First-principles data

compound & space group & theory & result \\
\hline
Fr$_3$Rb$_2$AtO$_6$ & C2/m & r2SCAN + spin-orbit coupling & spin-orbit-induced spin splitting in the valence band 0.00 meV; VB spin-splitting coefficient α 0.00 eV Å; spin splitting of the conduction band 0.00 meV; k-linear conduction-band spin-splitting coefficient 0.00 eV Å \\
BiAuO$_2$ & P2$_1$/m & r2SCAN + spin-orbit coupling & spin-orbit-induced spin splitting in the valence band 0.00 meV; VB spin-splitting coefficient α 0.00 eV Å; spin splitting of the conduction band 0.00 meV; k-linear conduction-band spin-splitting coefficient 0.00 eV Å \\
strontium arsenate & P2$_1$/c & r2SCAN + spin-orbit coupling & spin-orbit-induced spin splitting in the valence band 0.00 meV; VB spin-splitting coefficient α 0.00 eV Å; spin splitting of the conduction band 0.00 meV; k-linear conduction-band spin-splitting coefficient 0.00 eV Å \\
CsSb(PO$_4$)$_2$ & R$\bar{3}$ & r2SCAN + spin-orbit coupling & spin-orbit-induced spin splitting in the valence band 0.00 meV; VB spin-splitting coefficient α 0.00 eV Å; spin splitting of the conduction band 0.00 meV; k-linear conduction-band spin-splitting coefficient 0.00 eV Å \\
Ag2AlAsS4 & P1 & r2SCAN + spin-orbit coupling & spin-orbit-induced spin splitting in the valence band 28 meV; spin splitting of the conduction band 7 meV; k-linear conduction-band spin-splitting coefficient 0.14 eV Å \\
Cd5GeCl12 & C2/m & r2SCAN + spin-orbit coupling & spin-orbit-induced spin splitting in the valence band 0.00 meV; VB spin-splitting coefficient α 0.00 eV Å; spin splitting of the conduction band 0.00 meV; k-linear conduction-band spin-splitting coefficient 0.00 eV Å \\
Ca8AuAs5 & I-4 & r2SCAN + spin-orbit coupling & spin-orbit-induced spin splitting in the valence band 0.00 meV; spin splitting of the conduction band 410 meV \\
C17H11N5O2 & P-1 & r2SCAN + spin-orbit coupling & spin-orbit-induced spin splitting in the valence band 0.00 meV; VB spin-splitting coefficient α 0.00 eV Å; spin splitting of the conduction band 0.00 meV; k-linear conduction-band spin-splitting coefficient 0.00 eV Å \\
C$_9$H$_9$BrCuN$_5$ & P$\bar{1}$ & r2SCAN + spin-orbit coupling & spin-orbit-induced spin splitting in the valence band 0.00 meV; VB spin-splitting coefficient α 0.00 eV Å; spin splitting of the conduction band 0.00 meV; k-linear conduction-band spin-splitting coefficient 0.00 eV Å \\
monoclinic ZnNa$_{3}$B$_{5}$O$_{10}$ & #14 & r2SCAN + spin-orbit coupling & spin-orbit-induced spin splitting in the valence band 0.00 meV; VB spin-splitting coefficient α 0.00 eV Å; spin splitting of the conduction band 0.00 meV; k-linear conduction-band spin-splitting coefficient 0.00 eV Å \\
Rb$_3$Tl$_2$Br$_9$ & P$\bar{3}$m1 & r2SCAN + spin-orbit coupling & spin-orbit-induced spin splitting in the valence band 0.00 meV; VB spin-splitting coefficient α 0.00 eV Å; spin splitting of the conduction band 0.00 meV; k-linear conduction-band spin-splitting coefficient 0.00 eV Å \\
PaO$_2$I & Cmcm & r2SCAN + spin-orbit coupling & spin-orbit-induced spin splitting in the valence band 0.00 meV; VB spin-splitting coefficient α 0.00 eV Å; spin splitting of the conduction band 0.00 meV; k-linear conduction-band spin-splitting coefficient 0.00 eV Å \\
Ba3Ga3N5 & P-1 & r2SCAN + spin-orbit coupling & spin-orbit-induced spin splitting in the valence band 0.00 meV; VB spin-splitting coefficient α 0.00 eV Å; spin splitting of the conduction band 0.00 meV; k-linear conduction-band spin-splitting coefficient 0.00 eV Å \\
NaCaScCl6 & P-31c & r2SCAN + spin-orbit coupling & spin-orbit-induced spin splitting in the valence band 0.00 meV; VB spin-splitting coefficient α 0.00 eV Å; spin splitting of the conduction band 0.00 meV; k-linear conduction-band spin-splitting coefficient 0.00 eV Å \\
Hf$_2$TeS$_6$ & C2/m & r2SCAN + spin-orbit coupling & spin-orbit-induced spin splitting in the valence band 0.00 meV; VB spin-splitting coefficient α 0.00 eV Å; spin splitting of the conduction band 0.00 meV; k-linear conduction-band spin-splitting coefficient 0.00 eV Å \\
SrCeAs$_2$ & P6$_3$/mmc & r2SCAN + spin-orbit coupling & spin-orbit-induced spin splitting in the valence band 0.00 meV; VB spin-splitting coefficient α 0.00 eV Å; spin splitting of the conduction band 0.00 meV; k-linear conduction-band spin-splitting coefficient 0.00 eV Å \\